First-principles data

Task: estimate the r2SCAN+rVV10 result for NbVI6 [P-31m].
Answer: calculated energy gap 0.18 eV

Q: What does r2SCAN give for KSrYF6 [Imm2]?
A: The calculated energy gap is 7.64 eV.

Q: What does HSE06 give for cuprite (Cu₂O)?
A: The calculated energy gap is 2.10 eV.
Measurements on it find a band gap of 2.2 eV (direct).

Task: estimate the PBE result for Mo₃NiB₃ [Cmcm, #63].
Answer: calculated energy gap 0.00 eV

Task: estimate the HSE06 result for KNaAu₂Te₂ [Ibam, #72].
Answer: calculated energy gap 2.38 eV

Q: What does GW (G₀W₀@PBE) give for rock-salt CaSe ((001) plane strained biaxially by -3%)?
A: The calculated energy gap is 3.36 eV.
Experiment gives unstrained CaSe (NaCl type, Fm-3m) a band gap of 3.85 eV (single crystal, 2 K, indirect, X conduction band to Γ valence band).

Q: What does PBEsol give for ordered Ge₀.₂₅Si₀.₇₅ [Fmm2, #42] (-1.5% strain along the [001] axis, no transverse cell relaxation) (remark: doubtful: the gap is so narrow that the bands may be crossed or inverted)?
A: The calculated energy gap is 0.02 eV.

Q: What does HSE06 give for Pb₂Si₂PoO₈ [R3̄m, #166]?
A: The calculated energy gap is 3.27 eV.

Task: estimate the r2SCAN+D3(BJ) result for SrCd [Pm3̄m, #221].
Answer: calculated energy gap 0.00 eV

Task: estimate the HSE06 result for LiZnInN₂ [P4̄m2, #115].
Answer: calculated energy gap 1.01 eV

Q: What does evGW0 give for K₂P₃ [Fddd, #70]?
A: The calculated energy gap is 2.51 eV.

Task: estimate the evGW0 result for defect chalcopyrite HgGa2S4 [I-4].
Answer: calculated energy gap 3.14 eV
Measurements on it find a band gap of 2.84 eV (300 K, same data interpreted as direct gap, unpolarized, optical measurements).